Simulation summary

Formula & Symmetry & Method & Result \\
\hline
SrAuF4 & I4/mcm, #140 & r²SCAN & m_e* (DOS) 26 m_0; N_C (300 K) 3.3e+21 per cm³; E(next same-spin CB) − E(lowest CB) 0.00 eV; effective mass (holes) 41 m_0; hole DOS effective mass 22 m_0; VB effective density of states at room temperature 2.6e+21 per cm³ \\
MgPoO3 & Pnma & r²SCAN & m_e* (DOS) 1.8 m_0; N_C (300 K) 6.3e+19 per cm³; CB1–CB2 separation 0.00 eV; effective mass (holes) 4.1 m_0; hole DOS effective mass 6.1 m_0; VB effective density of states at room temperature 3.8e+20 per cm³ \\
FrAcSe2 & R-3m, #166 & r2SCAN+rVV10 & m_e* (DOS) 1.2 m_0; N_C (300 K) 3.4e+19 per cm³; CB1–CB2 separation 2.12 eV; effective mass (holes) 1.5 m_0; hole DOS effective mass 5.5 m_0; VB effective density of states at room temperature 3.2e+20 per cm³ \\
Li2ZnPdF8 & Cmmm, #65 & r²SCAN & m_e* (DOS) 14 m_0; N_C (300 K) 1.3e+21 per cm³; CB1–CB2 separation 0.04 eV; effective mass (holes) 2.5 m_0; hole DOS effective mass 5.6 m_0; VB effective density of states at room temperature 3.3e+20 per cm³ \\
Ag3PSe4 & P-43n & r²SCAN & m_e* (DOS) 0.16 m_0; N_C (300 K) 1.6e+18 per cm³; CB1–CB2 separation 0.36 eV; effective mass (holes) 0.67 m_0; hole DOS effective mass 1.3 m_0; VB effective density of states at room temperature 3.7e+19 per cm³ \\
Mg2ScTaO6 & R3, #146 & r²SCAN & m_e* (DOS) 9.4 m_0; N_C (300 K) 7.2e+20 per cm³; CB1–CB2 separation 0.05 eV; effective mass (holes) 2.7 m_0; hole DOS effective mass 4.4 m_0; VB effective density of states at room temperature 2.3e+20 per cm³ \\
LiMgN & Pnma, #62 & r²SCAN & m_e* (DOS) 0.56 m_0; N_C (300 K) 1.1e+19 per cm³; CB1–CB2 separation 0.00 eV; effective mass (holes) 1.5 m_0; hole DOS effective mass 3.0 m_0; VB effective density of states at room temperature 1.3e+20 per cm³ \\
KMnCl3 & Pnma, #62 & r2SCAN+U & m_e* (DOS) 2.8 m_0; N_C (300 K) 1.2e+20 per cm³; E(next same-spin CB) − E(lowest CB) 0.12 eV; effective mass (holes) 11 m_0; hole DOS effective mass 8.3 m_0; VB effective density of states at room temperature 6e+20 per cm³ \\
KHf(CO3)(PO4) & P21, #4 & r²SCAN & m_e* (DOS) 10 m_0; N_C (300 K) 8.3e+20 per cm³; CB1–CB2 separation 0.00 eV; hole DOS effective mass 42 m_0; VB effective density of states at room temperature 6.7e+21 per cm³; VB1–VB2 splitting 0.00 eV \\
C14H17N3S & P-1, #2 & r2SCAN+rVV10 & m_e* (DOS) 6.3 m_0; N_C (300 K) 4e+20 per cm³; CB1–CB2 separation 0.03 eV; effective mass (holes) 7.0 m_0; hole DOS effective mass 9.9 m_0; VB effective density of states at room temperature 7.8e+20 per cm³ \\
CaLaCuSe3 & Pnma & r2SCAN+rVV10 & m_e* (DOS) 1.5 m_0; N_C (300 K) 4.8e+19 per cm³; CB1–CB2 separation 0.06 eV; effective mass (holes) 0.71 m_0; hole DOS effective mass 0.75 m_0; VB effective density of states at room temperature 1.6e+19 per cm³ \\
K3Ce2ScS6 & C2/m, #12 & r2SCAN+rVV10 & m_e* (DOS) 1.0 m_0; N_C (300 K) 2.6e+19 per cm³; E(next same-spin CB) − E(lowest CB) 0.18 eV; energy distance to the bottom of the conduction band of opposite spin 0.10 eV; effective mass (holes) 46 m_0; hole DOS effective mass 14 m_0 \\
BeNiGe2O6 & C2/c & r2SCAN+U & m_e* (DOS) 0.41 m_0; N_C (300 K) 6.5e+18 per cm³; E(next same-spin CB) − E(lowest CB) 0.35 eV; effective mass (holes) 9.5 m_0; hole DOS effective mass 7.5 m_0; VB effective density of states at room temperature 5.2e+20 per cm³ \\
Na6AtBr5 & C2/m, #12 & r2SCAN+rVV10 & m_e* (DOS) 0.30 m_0; N_C (300 K) 4.2e+18 per cm³; CB1–CB2 separation 1.73 eV; effective mass (holes) 2.1 m_0; hole DOS effective mass 4.7 m_0; VB effective density of states at room temperature 2.6e+20 per cm³ \\
spinel AgInCr4S8 & - & r²SCAN & m_e* (DOS) 0.14 m_0; N_C (300 K) 1.4e+18 per cm³; E(next same-spin CB) − E(lowest CB) 0.91 eV; energy distance to the bottom of the conduction band of opposite spin 0.59 eV; effective mass (holes) 4.3 m_0; hole DOS effective mass 12 m_0 \\
Hf2ON2 & P1, #1 & r²SCAN & m_e* (DOS) 0.70 m_0; N_C (300 K) 1.5e+19 per cm³; CB1–CB2 separation 0.60 eV; effective mass (holes) 1.6 m_0; hole DOS effective mass 2.1 m_0; VB effective density of states at room temperature 7.4e+19 per cm³ \\
ordered Na0.75Li0.25TlBr2 & R-3m, #166 & r2SCAN+rVV10 & m_e* (DOS) 0.83 m_0; N_C (300 K) 1.9e+19 per cm³; CB1–CB2 separation 0.00 eV; effective mass (holes) 0.71 m_0; hole DOS effective mass 0.91 m_0; VB effective density of states at room temperature 2.2e+19 per cm³ \\
Ag(AsF6)F & Pnma, #62 & r²SCAN & m_e* (DOS) 2.9 m_0; N_C (300 K) 1.3e+20 per cm³; E(next same-spin CB) − E(lowest CB) 0.00 eV; effective mass (holes) 5.7 m_0; hole DOS effective mass 10 m_0; VB effective density of states at room temperature 8.4e+20 per cm³ \\
LiGdAuIn & F-43m, #216 & r²SCAN & m_e* (DOS) 0.93 m_0; N_C (300 K) 2.2e+19 per cm³; E(next same-spin CB) − E(lowest CB) 0.00 eV; effective mass (holes) 0.32 m_0; hole DOS effective mass 1.3 m_0; VB effective density of states at room temperature 3.8e+19 per cm³ \\
C22H42Si2 & P-1 & r2SCAN+rVV10 & m_e* (DOS) 6.9 m_0; N_C (300 K) 4.5e+20 per cm³; CB1–CB2 separation 0.04 eV; effective mass (holes) 2.7 m_0; hole DOS effective mass 4.5 m_0; VB effective density of states at room temperature 2.4e+20 per cm³ \\
Eu2YTaO6 & P21/c, #14 & r²SCAN & m_e* (DOS) 1.2 m_0; N_C (300 K) 3.4e+19 per cm³; E(next same-spin CB) − E(lowest CB) 0.01 eV; splitting between the top valence band and the next same-spin band 0.00 eV \\
CsBiCuBr6 & P1, #1 & r2SCAN+rVV10 & m_e* (DOS) 4.4 m_0; N_C (300 K) 2.4e+20 per cm³; E(next same-spin CB) − E(lowest CB) 2.62 eV; energy distance to the bottom of the conduction band of opposite spin 2.60 eV; effective mass (holes) 3.1 m_0; hole DOS effective mass 4.0 m_0 \\
SrAgW2O8 & P-1, #2 & r²SCAN & m_e* (DOS) 7.3 m_0; N_C (300 K) 5e+20 per cm³; E(next same-spin CB) − E(lowest CB) 2.58 eV; effective mass (holes) 0.82 m_0; hole DOS effective mass 2.0 m_0; VB effective density of states at room temperature 7.3e+19 per cm³ \\
Ca2P6O17 & P21 & r²SCAN & m_e* (DOS) 0.58 m_0; N_C (300 K) 1.1e+19 per cm³; CB1–CB2 separation 0.28 eV; effective mass (holes) 9.2 m_0; hole DOS effective mass 8.9 m_0; VB effective density of states at room temperature 6.7e+20 per cm³ \\
NaNbO2F2 & P21/c, #14 & r²SCAN & m_e* (DOS) 8.4 m_0; N_C (300 K) 6.2e+20 per cm³; CB1–CB2 separation 0.00 eV; effective mass (holes) 7.0 m_0; hole DOS effective mass 14 m_0; VB effective density of states at room temperature 1.4e+21 per cm³ \\
NaInPo2 & I4/mcm, #140 & r2SCAN+rVV10 & m_e* (DOS) 0.19 m_0; N_C (300 K) 2.1e+18 per cm³; CB1–CB2 separation 2.06 eV; effective mass (holes) 0.61 m_0; hole DOS effective mass 1.7 m_0; VB effective density of states at room temperature 5.5e+19 per cm³ \\
CsBBr3 & Pnnm & r2SCAN+rVV10 & m_e* (DOS) 1.1 m_0; N_C (300 K) 2.9e+19 per cm³; CB1–CB2 separation 0.00 eV; effective mass (holes) 4.2 m_0; hole DOS effective mass 6.6 m_0; VB effective density of states at room temperature 4.3e+20 per cm³ \\
Ba3Bi2PuO9 & P-3m1, #164 & r²SCAN & m_e* (DOS) 12 m_0; N_C (300 K) 1e+21 per cm³; E(next same-spin CB) − E(lowest CB) 0.00 eV; effective mass (holes) 0.93 m_0; hole DOS effective mass 1.3 m_0; VB effective density of states at room temperature 3.9e+19 per cm³ \\
Ag2HfF6 & C2/c, #15 & r²SCAN & m_e* (DOS) 0.56 m_0; N_C (300 K) 1e+19 per cm³; CB1–CB2 separation 2.36 eV; effective mass (holes) 8.3 m_0; hole DOS effective mass 12 m_0; VB effective density of states at room temperature 1e+21 per cm³ \\
FrAcF4 & P4/mmm, #123 & r²SCAN & m_e* (DOS) 0.49 m_0; N_C (300 K) 8.6e+18 per cm³; CB1–CB2 separation 1.72 eV; effective mass (holes) 2.9 m_0; hole DOS effective mass 6.4 m_0; VB effective density of states at room temperature 4.1e+20 per cm³ \\
TlAgScBr6 & C2, #5 & r2SCAN+rVV10 & m_e* (DOS) 4.9 m_0; N_C (300 K) 2.7e+20 per cm³; E(next same-spin CB) − E(lowest CB) 2.53 eV; effective mass (holes) 2.2 m_0; hole DOS effective mass 3.2 m_0; VB effective density of states at room temperature 1.5e+20 per cm³ \\
C5H9N3 & P212121 & r2SCAN+rVV10 & m_e* (DOS) 10 m_0; N_C (300 K) 8.3e+20 per cm³; CB1–CB2 separation 0.00 eV; effective mass (holes) 5.0 m_0; hole DOS effective mass 4.2 m_0; VB effective density of states at room temperature 2.2e+20 per cm³ \\